ordered Mg$_{0.25}$Cd$_{0.5}$Zn$_{0.25}$Se (Cm) by r2SCAN => V/N 26.6 Å³ per atom
K$_{2}$AgCuCl$_{6}$ (C2/m) by r2SCAN+rVV10 => V/N 23.5 Å³ per atom
Ba$_{2}$La$_{4}$SO$_{7}$ (R3m), +1.5% biaxial strain in the (0001) plane by PBEsol => V/N 21.4 Å³ per atom
AlSiCN (P3m1) by HSE06 => ε$_{∞}$ 5.26, refraction index 2.29, birefringence Δn 0.004, sub-gap reflectivity R 0.154, electronic polarisability 5.82 Å³ per formula unit
Na$_{3}$PaSn$_{2}$S$_{6}$ (C2/m) by r2SCAN => √⟨u_a²⟩ of Na at 298 K 0.167 Å, root-mean-square displacement of sodium atoms along b at 298 K 0.158 Å, root mean square atomic displacement (Na, ∥ c, 298 K) 0.155 Å, √⟨u_a²⟩ of Pa at 298 K 0.081 Å, root-mean-square displacement of protactinium atoms along b at 298 K 0.082 Å, root mean square atomic displacement (Pa, ∥ c, 298 K) 0.099 Å
PdPtCu$_{4}$ (F$\bar{4}$3m) by r2SCAN => V$_{zz}$ at the Pd nucleus 0.00 ×10²¹ V/m², V$_{zz}$ at the Pt nucleus 0.00 ×10²¹ V/m², V$_{zz}$ at the Cu nucleus 1.45 ×10²¹ V/m², asymmetry parameter η of the Cu EFG tensor 0.00, magnitude of the Cu quadrupole coupling constant 7.71 MHz, highest nuclear quadrupole resonance frequency of copper 3.85 MHz
PdCu$_{5}$ (Amm2) by r2SCAN => ε$_{1}$ at 633 nm -12, imaginary part of the dielectric function at 633 nm 15
chalcopyrite ZnSiAs$_{2}$, Ir substitutional on Si, 1 in 8 by r2SCAN (remark: doubtful) => cell spin magnetic moment 1 μB, maximum local spin moment 0.337 μB
Cu$_{2}$CoI$_{4}$ (Fmm2) by HLE16 => reciprocal of the direction-averaged inverse hole effective mass 1.163 m_0, maximum local spin moment 2.273 μB, median optical transition energy E$_{med}$ 5.059 eV
Zr$_{4}$AuGaC$_{2}$ (P$\bar{6}$m2) by r2SCAN => mean net atomic charge of Zr from Bader analysis 1.69 e, mean net atomic charge of Au from Bader analysis -1.31 e, mean net atomic charge of Ga from Bader analysis -1.11 e, mean net atomic charge of C from Bader analysis -2.18 e
Rb$_{2}$SrThS$_{4}$ (P2/m), Sr on the Rb site, site 1e at 0.5 0.5 0, in the growth that favours it most by r2SCAN+rVV10 with HSE06 band edges (remark: further charges may be stable) => formation energy with the Fermi level at midgap -0.96 eV
Zr4SbAsP2 (P-6m2) by r2SCAN => plasma energy 2.52 eV, Fermi velocity v$_{F}$ (rms) 4.48 ×10⁵ m/s, figure of merit ρ$_{0λ}$ 37.7 ×10⁻¹⁶ Ω m², lowest plasma frequency ω$_{p}$ 1.83 eV, maximum plasma energy ħω_p 2.80 eV, ρ$_{0λ}$ along the best axis 31.2 ×10⁻¹⁶ Ω m²
Rb$_{3}$PbF$_{7}$ (Cm) by HSE06 => theoretical bandgap energy 4.95 eV
Sc$_{3}$GaTe$_{2}$ (C2/m) by r2SCAN => bulk modulus K 64 GPa
CePuO$_{5}$ (C2/c) by r2SCAN+U => electron occupation of the 5f subshell per plutonium atom 4.7, plutonium 5f band centre (filled states only, valence band top at zero) -2.21 eV, electron occupation of the 2p subshell per oxygen atom 4.5, oxygen 2p band centre (filled states only, valence band top at zero) -2.66 eV
Ba$_{2}$Cu$_{2}$P$_{2}$Te$_{2}$O$_{13}$ (C2/c), neutral vacancy on the O sublattice, site 8f at 0.14 0.19 0.93, O-rich by r2SCAN => ΔE$_{f}$ 2.82 eV
LiCaAs (Pnma), at 300 K by r2SCAN => lattice component of thermal conductivity (κ$_{l}$) 5.4 W/mK, κ$_{L}$ (isotopically pure) 5.4 W/mK, lattice contribution to the thermal conductivity with 100 nm grains 4.0 W/mK, phonon thermal diffusivity D$_{ph}$ 2.9 mm²/s, isochoric heat capacity Cv 1.83 MJ/(m³ K), heat-capacity-weighted relative anharmonic linewidth (% of phonon frequency) 1.4
MgPd$_{2}$Sb (P6$_{3}$/mmc) by r2SCAN => colour parameter L* 75, CIELAB a* 0.00, b* value 7, CIELAB chroma C* 7
Mg3ZnO4 (Cmmm), Mg vacancy, site 2a at 0 0 0, in the growth that favours it most by r2SCAN with HSE06 band edges => formation energy with the Fermi level at midgap 0.93 eV
CsLaCd$_{2}$Cl$_{8}$ (P$\bar{1}$) by r2SCAN+rVV10 => E$_{form}$ -1.97 eV per atom
orthorhombic Sb$_{2}$Se$_{3}$ (Pnma), Ga substitutional on Sb, site 4c at 0.36 0.25 0.96, in the growth that favours it most by r2SCAN+rVV10 with HSE06 band edges (remark: further charges may be stable) => formation energy with the Fermi level at midgap 0.73 eV
AgIn$_{2}$ (Fm$\bar{3}$m), neutral In on the Ag site, 24-atom cell, In-rich by LDA (remark: doubtful: it includes the strain energy of another functional's geometry) => ΔE$_{f}$ 0.05 eV
C$_{5}$H$_{3}$At$_{2}$N (Fmm2) by optB88-vdW => reciprocal of the direction-averaged inverse hole effective mass 0.948 m_0
AlGeSb (P-3m1) by PBEsol => Debye temperature derived from elastic moduli 277.1 K
interfacial arsenic impurity on silicon lattice sites, MoSi$_{2}$(110) on Si(001), 1.12×10¹⁴ per cm² by HSE06 (remark: an idealized interface; the same calculation in r2SCAN failed its lab check) => energy with respect to the main interfacial site when replacing Si in the silicon interior 1.01 eV, energy at the substitutional site in the third Si atomic layer relative to the main interface site 0.00 eV, energy at the Si site in bulk MoSi$_{2}$ relative to the main interface site 1.48 eV
ScGaO3 (P63cm), temperature: 300 by HSE06 => largest eigenvalue of the κ$_{l}$ tensor at 300 K (HSE06 + BTE) 12.12 W/mK, isotopically pure mean κ$_{L}$ at 300 K (HSE06, BTE) 12.08 W/mK, Γ$_{4ph}$/Γ$_{total}$ of heat-carrying modes (300 K, BTE, HSE06) 3.9 %, phonon mean-free-path at a normalised accumulated thermal conductivity of 0.5 at 300 K (Peierls–Boltzmann equation, HSE06) 53.3 nm, κ$_{ph}$(300 K) along a from HSE06 Boltzmann transport calculations 11.77 W/mK, κ$_{lat}$ along the b axis at 300 K from the phonon Boltzmann equation in HSE06 11.77 W/mK
Ag$_{3}$Cl$_{3}$F (Cmcm) by r2SCAN+rVV10 => 4d-projected local density of states at the Fermi level per eV per silver atom 0.41, 3p-projected local density of states at the Fermi level per eV per chlorine atom 0.36, 2p-projected local density of states at the Fermi level per eV per fluorine atom 0.16
(10$\bar{1}$1)-oriented Zr$_{2}$V$_{3}$Ru surface (P6$_{3}$/mmc), outermost layer half a plane of Ru, subsurface ZrV by r2SCAN => directionally averaged tensile surface stress 2.1 N/m
(11$\bar{2}$0)-oriented KAsF$_{6}$ surface (R$\bar{3}$m), outermost layer 2 F, subsurface KAsF$_{2}$ by r2SCAN => Δz of surface F (positive away from the slab center) 0.05 Å
SrLa2F8 (Cm) by r2SCAN => V/N 15.4 Å³ per atom
PbSe$_{2}$ (Pa$\bar{3}$) by HSE06 => minimum optical phonon frequency ω$_{min}$ at the Γ point (imaginary modes negative) 17.41 1/cm
MoSi2 (Pnma), (001) surface, 4.2 Å film by r2SCAN => surface formation energy 2.70 J m-2